Simulation summary

r²SCAN with HSE06 band edges run on Ru2B3/Ge(111) interface (remark: this method failed its lab check) finished: electron barrier height = 0.73 eV, hole barrier height = -0.07 eV
r²SCAN with HSE06 band edges run on Pd2Ge/AlGaN2(0001) interface (remark: this method failed its lab check) finished: electron barrier height = 1.98 eV, hole barrier height = 2.20 eV
r²SCAN with HSE06 band edges run on TiN/BAs(001) interface (remark: this method failed a lab check: a barrier's change between two contacts on one III–V crystal; this method failed a lab check: a barrier's change between two nitrides or other such compounds on Si or Ge) finished: electron barrier height = 1.69 eV, hole barrier height = 0.0728 eV
r²SCAN+rVV10 with HSE06 band edges run on CsCl-type TbMg(110)/rhombohedral Ga2O3(01-12) contact (remark: this method failed a lab check: a barrier's change between two metals on one substrate; 4f levels left out) finished: electron barrier height = 0.22 eV, hole barrier height = 4.41 eV
r²SCAN+rVV10 with HSE06 band edges run on Fm-3m Ir(111) on Pnnm InS(010), fit 2 (remark: this method failed a lab check: a barrier's change between two metals on one substrate) finished: electron barrier height = 0.831 eV, hole barrier height = 1.06 eV
r²SCAN+rVV10 with HSE06 band edges run on trigonal Ta2C(0001)/rhombohedral RbHoO2(0001) contact (remark: this method failed a lab check: a barrier's change between two metals on one substrate; 4f levels left out) finished: electron barrier height = 4.33 eV, hole barrier height = 0.73 eV
r²SCAN+rVV10 with HSE06 band edges run on hexagonal WC(10-10)/sulvanite-type Cu3TaTe4(110) contact (remark: this method failed a lab check: a barrier's change between two metals on one substrate) finished: electron barrier height = 1.11 eV, hole barrier height = 0.52 eV
r²SCAN+rVV10 with HSE06 band edges run on I4/m Nb5Se4(110) on Fm-3m CaF2(111), fit 2 (remark: this method failed a lab check: a barrier's change between two metals on one substrate) finished: electron barrier height = 2.69 eV, hole barrier height = 6.80 eV
r²SCAN with HSE06 band edges run on Y3Si5 on ZnTe(110) (remark: this method failed a lab check: a barrier's change between two contacts on one III–V crystal; this method failed a lab check: a barrier's change between two nitrides or other such compounds on Si or Ge) finished: electron barrier height = 0.95 eV, hole barrier height = 1.01 eV
r²SCAN+rVV10 with HSE06 band edges run on Pm-3n W(110) on Pnma ScAlO3(100) (remark: this method failed a lab check: a barrier's change between two metals on one substrate) finished: electron barrier height = 2.12 eV, hole barrier height = 4.42 eV
r²SCAN+rVV10 with HSE06 band edges run on ML ZrS2 supported on ZrTe2 (remark: this method failed a lab check: a barrier's change between two contacts, against spectra) finished: electron barrier height = 0.278 eV, hole barrier height = 1.71 eV
r²SCAN with HSE06 band edges run on TaNi3 on β-Ga2O3(001) (remark: this method failed its lab check) finished: electron barrier height = 0.34 eV, hole barrier height = 3.85 eV
r²SCAN+rVV10 with HSE06 band edges run on orthorhombic FeB(210)/cubic InP(100) contact (remark: this method failed a lab check: a barrier's change between two metals on one substrate) finished: electron barrier height = 0.715 eV, hole barrier height = 0.667 eV
r²SCAN+rVV10 with HSE06 band edges run on P63/mcm Sc5Si3(10-10) on P-4m2 AlInP2(100) [zincblende (110)] (remark: this method failed a lab check: a barrier's change between two metals on one substrate) finished: electron barrier height = 0.74 eV, hole barrier height = 1.45 eV
r²SCAN+rVV10 with HSE06 band edges run on cubic LaH2(110)/cubic GaAs(110) contact (remark: this method failed a lab check: a barrier's change between two metals on one substrate) finished: electron barrier height = 0.342 eV, hole barrier height = 0.964 eV
r²SCAN with HSE06 band edges run on WB/F-terminated diamond(001) interface (remark: this method failed its lab check) finished: electron barrier height = 1.55 eV, hole barrier height = 3.75 eV
r²SCAN+rVV10 with HSE06 band edges run on NaCl-type InTe(100)/β-Zr2N2S(0001) contact (remark: this method failed a lab check: a barrier's change between two metals on one substrate) finished: electron barrier height = 0.24 eV, hole barrier height = 1.19 eV
r²SCAN+rVV10 with HSE06 band edges run on tetragonal Ba2Nb5O9(001)/orthorhombic Sr2Ge(001) contact (remark: this method failed a lab check: a barrier's change between two metals on one substrate) finished: electron barrier height = 0.57 eV, hole barrier height = 0.22 eV
r²SCAN with HSE06 band edges run on Hf5Si3/Si(001) interface, with Al segregated at the interface (remark: this method failed its lab check) finished: electron barrier height = 0.31 eV, hole barrier height = 0.81 eV
r²SCAN+rVV10 with HSE06 band edges run on Pm-3m PaIr3(110) on Cc Cu2GeSe3(010) (remark: this method failed a lab check: a barrier's change between two metals on one substrate) finished: electron barrier height = -0.0289 eV, hole barrier height = 0.512 eV
r²SCAN+rVV10 with HSE06 band edges run on hexagonal YB2(10-10)/hexagonal InGaO3(0001) contact (remark: this method failed a lab check: a barrier's change between two metals on one substrate) finished: electron barrier height = -0.43 eV, hole barrier height = 3.73 eV
r²SCAN+rVV10 with HSE06 band edges run on Ni(001)/wurtzite-type BeO(11−20) finished: electron barrier height = 5.09 eV
HSE run on Pd-for-Mo substitution at the MoSi2/Si interface, MoSi2(110) ∥ Si(001), 1.12×10¹⁴ cm⁻² (remark: another sort of site lies lower; a nearly equal site gives another shift; an idealized interface; the same calculation in r2SCAN failed its lab check) finished: electron Schottky barrier height = 0.87 eV, hole Schottky barrier height = 0.28 eV
r²SCAN with HSE06 band edges run on Cu2As/4H-SiC(000-1) interface (remark: this method failed its lab check) finished: electron barrier height = 1.44 eV, hole barrier height = 1.70 eV
r²SCAN with HSE06 band edges run on ScPt3/In2AsP(001) interface (remark: this method failed its lab check) finished: electron barrier height = -0.04 eV, hole barrier height = 0.79 eV
r²SCAN+rVV10 with HSE06 band edges run on P4/mmm NbIr(101) on P41212 SiO2(101) (remark: this method failed a lab check: a barrier's change between two metals on one substrate) finished: electron barrier height = 2.59 eV, hole barrier height = 4.97 eV
r²SCAN+rVV10 with HSE06 band edges run on cubic LaNi2(111)/hexagonal MoSe2(0001) contact (remark: this method failed a lab check: a barrier's change between two metals on one substrate) finished: electron barrier height = 0.54 eV, hole barrier height = 0.86 eV
r²SCAN+rVV10 with HSE06 band edges run on fcc Cu(100)/orthorhombic YAlO3(100) contact (remark: this method failed a lab check: a barrier's change between two metals on one substrate) finished: electron barrier height = 2.99 eV, hole barrier height = 4.37 eV
r²SCAN+rVV10 with HSE06 band edges run on ML ZrS3 supported on RuO2(110) (remark: this method failed a lab check: a barrier's change between two contacts, against spectra) finished: electron barrier height = 0.808 eV, hole barrier height = 1.22 eV
r²SCAN with HSE06 band edges run on ScNiGa2/SiGe(001) interface (remark: this method failed its lab check) finished: electron barrier height = 0.46 eV, hole barrier height = 0.57 eV
r²SCAN with HSE06 band edges run on IrSi on c-BN(110) (remark: this method failed its lab check) finished: electron barrier height = 3.36 eV, hole barrier height = 2.42 eV
r²SCAN with HSE06 band edges run on ScAu/Ge(111) interface (remark: this method failed its lab check) finished: electron barrier height = 0.19 eV, hole barrier height = 0.47 eV